According to r²SCAN+rVV10 with HSE06 band edges, In vacancy in HgIn4P4S (R3m) (site 3a at 0 0 0.6) has a number of unpaired electrons (q = +1) of 0.00, a number of unpaired electrons (q = -1) of 0.00, a number of unpaired electrons (q = -2) of 1 and a number of unpaired electrons (q = -3) of 0.00.

At the r²SCAN with HSE06 band edges level, B vacancy in YBO2Se (Cmc21) (remark: further charges may be stable) shows an ε(+1/-1) − Ev of 0.72 eV, an Ec − ε(+1/-1) of 2.56 eV, an ε(-1/-3) − Ev of 1.93 eV and an Ec − ε(-1/-3) of 1.35 eV.

At the r2SCAN level, intermetallic Mg6PtAg (R-3m, no. 166) shows a Pt 5d projected DOS at the Fermi level (states/eV per Pt atom) of 0.14 and an Ag 4d projected DOS at the Fermi level (states/eV per Ag atom) of 0.021.

At the r2SCAN level, the gold titanium sulfide AuTi3S6 (R-3, no. 148) shows an electric field gradient (EFG) Vzz at sulfur nuclei of 4.95 ×10²¹ V/m², a ηQ(S) of 0.10, a magnitude of e²qQ/h at the S site of 8.30 MHz and a highest nuclear quadrupole resonance frequency of sulfur of 4.16 MHz.

According to HSE06, interstitial carbon (C_i) diffusion in zircon-type HfO4Si (2- charge state) (remark: this method missed its lab check) has a ΔEm ([1 0 0] direction) of 1.37 eV.

According to r2SCAN, the manganese zinc nitride Mn2ZnN (Cmcm, no. 63) has an E_form of -0.39 eV atom⁻¹.

At the r2SCAN level, CuMg3PtY3Zn (P-6, no. 174) shows an absorptive part of the interband relative permittivity at 0.5 eV of 83, an absorptive part of the interband relative permittivity at 0.75 eV of 50, an absorptive part of the interband relative permittivity at 1 eV of 29, an absorptive part of the interband relative permittivity at 1.25 eV of 24, an absorptive part of the interband relative permittivity at 1.5 eV of 25 and an absorptive part of the interband relative permittivity at 2 eV of 16.

According to r²SCAN+rVV10, the strontium palladium antimonide SrPdSb (P-6m2, no. 187) has a N(EF) including spin-orbit coupling of 0.49 per eV per atom.

According to r²SCAN+rVV10 shifted to the HSE06 gap, the rubidium strontium uranium sulfide Rb2SrU2S7 (I4/mmm, no. 139) has a refractive index perpendicular to the c axis at 589 nm of 2.93 and a RI at 589 nm (along c) of 2.89.

According to vdW-DF-cx, As2Ge3Se6 (R-3m, no. 166) has a calculated density of 5.74 g cm⁻³ and an E_hull (compound itself excluded from the hull) of 5 meV per atom.

At the r²SCAN+rVV10 with HSE06 band edges level, V_Cu in lanthanum copper gallium selenide La2CuGaSe5 (Cmc21, no. 36) (defect formation energy minimized over growth conditions) shows an energy of formation for net charge +1 with the electron chemical potential at the VBM of 1.09 eV, an energy of formation for net charge 0 with the electron chemical potential at the VBM of 0.84 eV and an energy of formation for net charge -1 with the electron chemical potential at the VBM of 0.87 eV.

At the r²SCAN+rVV10 level, CmSI (R-3m, no. 166) shows an E_form of -1.96 eV atom⁻¹.

At the r²SCAN+rVV10 level, As2PoSnZn2 (P3m1, no. 156) shows a cell volume per atom of 26.9 Å³/atom.

According to r2SCAN, Y5ScIn3 (P-62m) (remark: metallic, and in good metals electrons carry most of the heat) has a Pugh's ratio B/G of 1.82, a longitudinal elastic wave velocity (vl) of 4.25 km/s, a speed of sound (transverse waves) of 2.39 km/s, a Debye sound velocity vD of 2.66 km/s, a Debye temperature of 262 K and a minimum lattice contribution to the thermal conductivity of 0.55 W/(m·K).

At the vdW-DF-cx level, Hg3Mg2OTe4 (R3m, no. 160) (remark: doubtful: it includes the strain energy of another functional's geometry) shows an E_form of -0.30 eV atom⁻¹.

According to r2SCAN, the sodium mercury sulfide Na2Hg3S4 (Pbca, no. 61) (remark: has imaginary modes; without LO-TO splitting) has a top zone-centre optical mode of 351 cm-1.

At the r2SCAN level, intermetallic Sc4Pd2Al (R-3m, no. 166) shows a bulk modulus K of 87 GPa.

According to r2SCAN, the calcium lanthanum ruthenium germanide CaLaRu2Ge2 (P4mm, no. 99) has a N(EF) of 0.61 per eV per atom.

According to r²SCAN+U, the bismuth zinc manganese oxide Bi2ZnMnO6 (P4mm, no. 99) has a DOS effective mass md* of the conduction band of 1.6 m_0, a NC (300 K) of 5.3e+19 per cm³, an energy offset of the next same-spin conduction band of 1.30 eV, an effective mass of holes of 1.1 m_0, a density-of-states mass md* for holes of 3.9 m_0 and a hole effective density of states (Nv) at 300 K of 1.9e+20 per cm³.

At the r²SCAN+rVV10 level, Sr2CaUS6 (P21/c) shows a U–S nearest-neighbor distance of 2.54 Å, a Ca–S nearest-neighbor distance of 2.75 Å and a Sr–S nearest-neighbor distance of 2.96 Å.

According to r²SCAN with spin–orbit coupling, AsCa5N5 (Pbcm, no. 57) has a r2SCAN Eg w/ SOC of 2.27 eV.

According to r2SCAN, intermetallic Zr2Cu5Zn12 (R-3m, no. 166) has a reflection dip wavelength λ_dip of 400 nm and a dip reflectance of 40 %.

At the r2SCAN level, PdAu2Sb4 (C2/m) shows a Pd 4d projected DOS at the Fermi level (states/eV per Pd atom) of 0.30, an Au 5d projected DOS at the Fermi level (states/eV per Au atom) of 0.14, a Sb 5s projected DOS at the Fermi level (states/eV per Sb atom) of 0.074 and a Sb 5p projected DOS at the Fermi level (states/eV per Sb atom) of 0.56.

According to r2SCAN, the yttrium gallium aluminum carbide Y2GaAlC (P4/mmm, no. 123) has an absorptive part of the interband relative permittivity at 0.5 eV of 9.6, an absorptive part of the interband relative permittivity at 0.75 eV of 21, an absorptive part of the interband relative permittivity at 1 eV of 25, an absorptive part of the interband relative permittivity at 1.25 eV of 32, an absorptive part of the interband relative permittivity at 1.5 eV of 32 and an absorptive part of the interband relative permittivity at 2 eV of 25.